tellurobismuthite (Bi₂Te₃) | rVV10 | volume of the conventional unit cell (hexagonal axes) 542.0 Å³ | number of formula units Z 3
beta-Sn (I41/amd) | PBEsol | volume of the unit cell 107.4 Å³ | number of atoms in the cell 4
O₆Pb₂TiZr (P4/mmm) | r²SCAN | unit cell volume (10 atoms) 133.7 Å³ | volume per atom 13.37 Å³
La₅Si₄ (P4₁2₁2) | PBEsol | cell volume (Z = 4) 967.7 Å³
C₂MoZr (R3m) | PBEsol | unit cell volume (hexagonal axes) 339.0 Å³ | number of formula units Z 6
C15 TaCo2 (Fd-3m) | MACE-MPA-0 (machine-learned potential) | unit-cell volume (Z = 8) 305.9 Å³
PbGe3 (P3m1) | PET-OMAD-S (machine-learned potential) | unit-cell volume (8 atoms) 209.2 Å³
Al₂AsP (R3m) | PBE | unit cell volume (hexagonal axes) 266.0 Å³ | number of formula units Z 3
CuNaS₃Zr (Pnma) | r²SCAN | cell volume V (Z = 4) 469.9 Å³ | volume per atom 19.58 Å³
CsNbO₃ (Fd-3m) | r2SCAN+rVV10 | unit cell volume 1273 Å³ | number of formula units Z 16 | volume per atom 15.91 Å³
Ti (Im-3m) | r²SCAN | unit cell volume 34.41 Å³ | number of atoms in the cell 2
C4H8BF4N5 (P-1) | r2SCAN+rVV10 | cell volume V 402.2 Å³ | number of formula units Z 2
In4AlN5 (R3m) | HSE06 | volume of the unit cell (hexagonal axes) 432.9 Å³ | number of atoms in the cell 30 | volume per atom 14.43 Å³
CoCuF₆Na₂ (P2₁/c) | HSE06 | volume of the unit cell 238.4 Å³ | number of atoms in the cell 20
AgBa₃₂F₁₆O₄₈Y₁₅ (Cm) | r²SCAN | volume of the unit cell 4151 Å³ | number of formula units Z 2
GePt₂SiTi₂ (P-4m2) | PBEsol | unit-cell volume 101.6 Å³ | number of formula units Z 1
CuF₄Li₂ (Cmce) | r²SCAN | unit cell volume 298.5 Å³ | number of formula units Z 4 | volume per atom 10.66 Å³
As₂O₇Zn₂ (C2/m) | r²SCAN | cell volume (Z = 2) 261.5 Å³ | volume per atom 11.89 Å³
KO₃U (Pm-3m) | SevenNet-l3i5 (machine-learned potential) | volume of the conventional unit cell (Z = 1) 81.11 Å³
I₂NbO₄Ta (P2₁/m) | r²SCAN | unit cell volume 317.1 Å³ | number of atoms in the cell 16 | volume per atom 19.82 Å³
AlB2-type NbB2 (P6/mmm) | HSE06 | unit-cell volume (3 atoms) 27.33 Å³ | volume per atom 9.109 Å³
C₂N₂NiSSe (Cm) | optB88-vdW | cell volume V 232.1 Å³ | number of atoms in the cell 14
NbTaTe₈ (P422) | PBEsol | unit cell volume 284.0 Å³ | number of atoms in the cell 10
columbite O₂Ti | r²SCAN | volume of the unit cell 122.6 Å³ | number of atoms in the cell 12
CsNa2PuCl6 (R3) | r2SCAN+rVV10 | unit-cell volume (hexagonal axes) 876.0 Å³ | number of formula units Z 3
HfSe₂SnTe₂ (P-3m1) | r2SCAN+D3(BJ) | cell volume V (6 atoms) 170.2 Å³
CN₂Ta₂W (Pm) | HSE03+SOC | unit cell volume 67.09 Å³ | number of formula units Z 1 | volume per atom 11.18 Å³
AgBrHgS (Pmma) | r2SCAN+rVV10 | cell volume (16 atoms) 417.0 Å³
H4MnO2BrCl (Cm) | PBE | unit cell volume (Z = 2) 273.5 Å³
AlErO₃ (R-3c) | PBEsol+U+D4 | unit cell volume (hexagonal axes) 295.5 Å³ | number of atoms in the cell 30
Nb₂Pt (P4/nmm) | HSE06 | volume of the conventional unit cell (6 atoms) 102.2 Å³ | volume per atom 17.03 Å³
Ba₂K₆Na₄O₇ (P-3m1) | r²SCAN | unit cell volume 362.3 Å³ | number of atoms in the cell 19